EAM (force field) gives tetragonal Co2Pt3Ni2 (space group I4mm, no. 107) a cell volume V (Z = 2) of 175.5 Å³.